DFT results

| Formula | Symmetry | Case | Functional | Remark | Result |
|---|---|---|---|---|---|
| Ca2Pd2Ge | Fdd2 | holes | r2SCAN + spin-orbit coupling | The undoped crystal's own electrons and holes change the coefficient by 10 μV/K or more up to 10²⁰ per cm³ at 300 K, up to 10²¹ at 600 K and up to 10²¹ at 900 K, and the second set's often at heavier doping and lower temperature too. Those values, of which some even have their sign reversed, hang on the overlap, and on giving electrons and holes the same relaxation time. HSE06 gives these bands no gap | absolute Seebeck coefficient S(T = 900 K) at doping level N = 1e+18 cm⁻³ -1 uV/K; absolute Seebeck coefficient S(T = 900 K) at doping level N = 1e+19 cm⁻³ 0 uV/K; absolute Seebeck coefficient S(T = 900 K) at doping level N = 1e+20 cm⁻³ 2 uV/K; absolute Seebeck coefficient S(T = 900 K) at doping level N = 1e+21 cm⁻³ 28 uV/K |
| orthorhombic BaP10 | Cmc21, #36 | at 600 K | r2SCAN meta-GGA | - | median v_g of heat-carrying phonons along the direction of lowest κ 1.6 km/s; median lifetime of the phonons responsible for heat conduction along the hardest heat-flow direction 7.2 ps |
| YSc2MgN | P4/mmm | - | r2SCAN meta-GGA | - | ΔH_f -0.86 eV/atom |
| La2SiAt2 | P-3m1 | - | r2SCAN+rVV10 shifted to the HSE06 gap | - | zero-frequency electronic refractive index 3.50; electronic contribution to the dielectric constant 12.2; refractive index n (λ = 589 nm) 2.51; optical anisotropy Δn in the long-wavelength limit 0.811; birefringence at 589 nm 0.499; direct optical absorption onset E_onset at 1 μm⁻¹ 0.68 eV |
| tetragonal Ba3AlO4F | I4/mcm, #140 | - | r2SCAN meta-GGA | - | V/N 16.7 A^3/atom |
| orthorhombic ZnCoPdO4 | Imma, #74 | - | r2SCAN meta-GGA | - | V/N 10.5 A^3/atom |
| triclinic Na2SiO2(OH)2·4H2O | P-1, #2 | native Na interstitial (Na_i), in the growth that favours it most | r2SCAN+rVV10 with HSE06 band edges | further charges may be stable | formation energy with the Fermi level at midgap 0.77 eV |
| orthorhombic Ag7Zn5Sn | Imm2, #44 | - | r2SCAN meta-GGA | - | ΔH_f 0.01 eV/atom |
| CuMgVO4 | Cmcm | V on Mg's site | HSE06 hybrid DFT | further charges may be stable | charge-state transition level (1+/0) referenced to the VBM 1.49 eV; charge-state transition level (1+/0) under the CBM 1.15 eV; charge-state transition level (0/1−) referenced to the VBM 2.41 eV; charge-state transition level (0/1−) under the CBM 0.23 eV |
| trigonal Ga3AsSb2 | P3m1, #156 | - | r2SCAN meta-GGA | - | V/N 26.8 A^3/atom |
| orthorhombic Mg2CdTe3 | Imm2, #44 | - | r2SCAN+rVV10 | - | total magnetic moment per atom 0.00 μB per atom |
| fcc Cu | - | +1.8% shear strain between [001] and [110] | GFN1-xTB (tight binding) | - | energy relative to the unstrained structure 0.459 meV per atom; shear component of the stress tensor 0.559 GPa |
| orthorhombic CsAuHgS2 | Cmme, #67 | - | r2SCAN meta-GGA | - | G_VRH 5.51 GPa; E_Hill 15.15 GPa; Poisson's ratio (Voigt–Reuss–Hill average) 0.374; aggregate compressional wave velocity V_P 2.024 km/s; transverse sound velocity v_t of the polycrystalline aggregate 0.908 km/s |
| rhombohedral In2(CN2)3 | R-3c, #167 | In-on-N antisite defect (InN) | r2SCAN with HSE06 band edges | - | no-phonon line energy for electron trapping by the defect in charge state +4 1.94 eV; Franck–Condon shift for electron capture at charge +4 0.63 eV; ⟨ħω⟩ (e⁻ capture, initial q = +4) 33 meV; lower bound on the Huang–Rhys factor S for electron capture in charge state +4 19.0; classical energy barrier to non-radiative electron capture by the defect in charge state +4 0.69 eV; PL peak position for radiative electron capture by the +4 charge state 1.31 eV |
| tetragonal Sc2ZrZn | P4/mmm, #123 | - | r2SCAN meta-GGA | - | mean net atomic charge of Sc from Bader analysis 1.24 e; mean net atomic charge of Zr from Bader analysis -0.96 e; mean net atomic charge of Zn from Bader analysis -1.52 e |
| RaRu2O6 | P-31m | - | r2SCAN meta-GGA | - | mean combined spin moment of each Ru atom and the polarization it induces 2.35 Bohr magnetons |
| tetragonal BaTiO3 | P4mm, #99 | Fe substituting for Ti (FeTi) | r2SCAN with HSE06 band edges | further charges may be stable; By its imaginary polar vibration the perfect crystal would distort at 0 K, and these numbers are for the undistorted form | emission bandwidth at 300 K for electron capture by a center of charge +1 0.67 eV |
| monoclinic Ni2MnSe6 | C2/m, #12 | - | r2SCAN+rVV10 | - | local magnetic moment on Ni 0.11 Bohr magnetons; local magnetic moment on Mn 3.23 Bohr magnetons |
| CaAgSeF | P4/nmm | - | r2SCAN meta-GGA | - | shear elastic modulus 31.0 GPa; Young's modulus E 80.5 GPa; Poisson's ratio σ 0.30; density 5.56 g cm⁻³; inverse volume compressibility 65.9 GPa; universal elastic anisotropy index 0.11 |
| triclinic KTlRuO4 | P-1, #2 | - | HSE06 hybrid DFT | - | calculated electronic band gap 2.20 eV |
| monoclinic CuGaOS | P21/c, #14 | - | r2SCAN meta-GGA | - | electron effective mass for density of states calculations 0.18 m₀; conduction-band effective DOS at 300 K 1.9e+18 cm^-3; energy difference between the first and second conduction bands 2.46 eV; effective mass of holes 1.8 m₀; m*_DOS,h 4.4 m₀; VB effective density of states at 300 K 2.3e+20 cm^-3 |
| HfSnPt3Se10 | P3m1 | at 1.5 GPa | HSE06+D3(BJ) | - | calculated electronic band gap 0.00 eV |
| monoclinic P2S7 | P21/c, #14 | Se substituting for S (SeS), site 4e at 0.03 0.65 0.82, in the growth that favours it most | r2SCAN+rVV10 with HSE06 band edges | further charges may be stable | formation energy with the Fermi level at midgap 0.16 eV |
| tetragonal Ag2HgSiSe4 | I-42m, #121 | - | HISS | - | calculated electronic band gap 1.29 eV |